DFT-r2SCAN gives orthorhombic MgGeN2 a volume of the unit cell (Z = 4) of 187.8 Å³.
PET-MAD-S 1.6 (machine-learned potential) gives rhombohedral Hg [R-3m] a volume of the unit cell (hexagonal axes, 3 atoms) of 80.65 Å³.
optB86b-vdW gives orthorhombic AgSn4 [Ccce] a volume of the unit cell (Z = 4) of 514.0 Å³ and a volume per atom of 25.70 Å³.
optB88-vdW gives cubic KBaHgBi [F-43m] a volume of the unit cell of 608.5 Å³ and a number of atoms in the cell of 16.
PET-OMAD-S (machine-learned potential) gives orthorhombic WO3 [Cmcm] a volume of the unit cell of 223.3 Å³ and a number of atoms in the cell of 16.
DFT-r2SCAN predicts that orthorhombic Zr2AlSi2 [Immm] has a volume of the unit cell of 171.7 Å³ and a number of atoms in the cell of 10.
DFT-PBEsol predicts that Cd2Zn5Se7 [R3m] has a volume of the unit cell (hexagonal axes) of 1008 Å³, a number of formula units Z of 3 and a volume per atom of 23.99 Å³.
PET-OMat-S (machine-learned potential) gives tetragonal MgAg2SnS4 [P-42m] a volume of the unit cell (8 atoms) of 195.2 Å³.
DFT-r2SCAN predicts that monoclinic ordered ZnGa1.5In1.5 [C2/m] has a volume of the unit cell (16 atoms) of 323.5 Å³.
DFT-r2SCAN gives cubic VCu3 [Fm-3m] a volume of the unit cell (16 atoms) of 190.4 Å³.
PET-OMat-S (machine-learned potential) predicts that Nb2TiTaO8 [Pmmm] has a volume of the unit cell (12 atoms) of 143.2 Å³.
DFT-HSE06 gives orthorhombic ordered Sc0.5Al0.5N [Pna21] a volume of the unit cell (16 atoms) of 193.1 Å³.
DFT-r2SCAN predicts that Na2LiIrO4 [P2/m] has a volume of the unit cell of 84.64 Å³, a number of atoms in the cell of 8 and a volume per atom of 10.58 Å³.
LAK predicts that cubic Ni [Fm-3m] has a volume of the unit cell of 44.72 Å³ and a number of atoms in the cell of 4.
DFT-r2SCAN gives monoclinic SrRh2Se4 [P2/c] a volume of the unit cell of 318.6 Å³ and a number of formula units Z of 2.
DFT-r2SCAN gives Cu3Si [Cmmm] a volume of the unit cell (8 atoms) of 93.44 Å³ and a volume per atom of 11.68 Å³.
DFT-PBEsol predicts that NaCl-type LuBi has a volume of the unit cell (8 atoms) of 230.6 Å³.
r2SCAN+rVV10 predicts that rhombohedral SrAl2ZrO6 [R32] has a volume of the unit cell (hexagonal axes) of 304.1 Å³, a number of atoms in the cell of 30 and a volume per atom of 10.14 Å³.
DFT-r2SCAN predicts that Ba2TiGe2O8 [P4bm] has a volume of the unit cell (Z = 2) of 412.1 Å³.
r2SCAN+rVV10 predicts that rhombohedral Rb5I3BrCl [R3m] has a volume of the unit cell (hexagonal axes) of 1318 Å³ and a number of formula units Z of 3.
DFT-r2SCAN gives cubic Zr4Cu2N [Fd-3m] a volume of the unit cell (Z = 16) of 1855 Å³.
r2SCAN+rVV10 gives monoclinic Ti2Ni3 [C2/m] a volume of the unit cell of 124.1 Å³ and a number of formula units Z of 2.
AM05 predicts that tetragonal GaAl3Sb4 [P-4m2] has a volume of the unit cell of 234.6 Å³, a number of formula units Z of 1 and a volume per atom of 29.33 Å³.
r2SCAN+D3(BJ) predicts that IBrCl2 [Cm] has a volume of the unit cell of 269.5 Å³ and a number of formula units Z of 2.